DFT results

Calculations on Be₂P₂Zn in No. 160 with DFT-PBEsol yield a theoretical least direct gap of 1.34 eV.